Computed values

KSc9Zr4O2 in P-6m2; r²SCAN; volume of the unit cell 347.8 Å³; number of formula units Z 1
CuRu₂Ta in Fm3̄m; PET-OMAD-S (machine-learned potential); volume of the unit cell 223.1 Å³; number of atoms in the cell 16; volume per atom 13.94 Å³
cubic ZrBaO₃ in Pm3̄m; r²SCAN; unit cell volume 74.36 Å³; number of formula units Z 1
Hf₂Te₂Se₅S₃ in P1; rVV10; unit cell volume (12 atoms) 314.9 Å³; volume per atom 26.24 Å³
Ga₃InP₃As in P3m1; r²SCAN; cell volume 179.0 Å³; number of atoms in the cell 8; volume per atom 22.37 Å³
InPd in Pm3̄m; PBE; volume of the conventional unit cell 35.96 Å³; number of atoms in the cell 2; volume per atom 17.98 Å³
Ge₂Ga₂S₅ in P3̄m1; LDA; unit cell volume 163.5 Å³; number of atoms in the cell 9
α-AgK₂F₄; r²SCAN; cell volume V (28 atoms) 492.2 Å³; volume per atom 17.58 Å³
ZnAg₂I₄ in P4̄2m; r²SCAN; unit cell volume (7 atoms) 255.8 Å³
PtZrGe₂ in Pmn2₁; PET-MAD-S 1.6 (machine-learned potential); conventional cell volume 143.9 Å³; number of formula units Z 2
HfCdCu₂Se₂Te₂ in Fmm2; PET-MAD-S 1.6 (machine-learned potential); cell volume V 863.3 Å³; number of atoms in the cell 32
CrMo₂WN₄ in P3̄m1; PBE; volume of the conventional unit cell (8 atoms) 77.83 Å³; volume per atom 9.729 Å³
stannite Cu2CdSnS4 in I-42m; r²SCAN; cell volume 339.1 Å³; number of atoms in the cell 16
ScInN₂ in P3m1; LDA; volume of the conventional unit cell 57.86 Å³; number of atoms in the cell 4
YRhIn2 in Cmcm; PET-OMat-S (machine-learned potential); conventional cell volume 352.8 Å³; number of atoms in the cell 16; volume per atom 22.05 Å³
HgCuTlBr₄ in P2₁/m; r²SCAN+rVV10; unit cell volume (Z = 2) 394.0 Å³
Al3TiRh4 in P4/mmm; r²SCAN+D3(BJ)-ATM; unit cell volume 108.2 Å³; number of formula units Z 1; volume per atom 13.52 Å³
Pb₇Ti₁₆O₄₈C in C2/m; B3LYP; conventional cell volume 1790 Å³; number of atoms in the cell 144
LaPbNaBr₆ in P3; PET-MAD-S 1.6 (machine-learned potential); volume of the conventional unit cell (9 atoms) 261.9 Å³
Cu₂AgAsO₄ in Pmn2₁; PBEsol; conventional cell volume 196.7 Å³; number of atoms in the cell 16
Zr5S2 in C2/c; r²SCAN; volume of the unit cell 549.9 Å³; number of formula units Z 4
Al₂YSc₂N₅ in R3m; r²SCAN+D3(BJ); volume of the unit cell (hexagonal axes, 30 atoms) 319.2 Å³
Co2B in I4/mcm; PET-OMATPES (a learned potential that was trained on r²SCAN), at its own relaxed structure and not DFT's; volume of the unit cell (12 atoms) 103.1 Å³
β-LiAsSe₂; r²SCAN+rVV10; volume of the unit cell (16 atoms) 351.5 Å³; volume per atom 21.97 Å³
CO2 in Cmce; r²SCAN+rVV10; unit cell volume 161.6 Å³; number of formula units Z 4
Sn₃AlSc₁₂ in P4/mmm; PBEsol; unit-cell volume 347.4 Å³; number of atoms in the cell 16
GeBiSbSe₄ in R3m; LDA; unit cell volume (hexagonal axes, Z = 3) 523.4 Å³
BeSrSbH in P3m1; r²SCAN; unit cell volume 77.03 Å³; number of formula units Z 1; volume per atom 19.26 Å³
TiO₂ in Pnma; PBE; cell volume V 204.1 Å³; number of formula units Z 4; volume per atom 17.01 Å³
CuHfZr in P4/nmm; PBEsol; unit cell volume (6 atoms) 110.1 Å³
Bi₁₀NbTiLa₆ in P3̄1m; PET-OMAD-S (machine-learned potential); unit cell volume (Z = 1) 518.9 Å³
Cu3Ti4O12 in Im-3; r²SCAN; unit cell volume (38 atoms) 391.0 Å³; volume per atom 10.29 Å³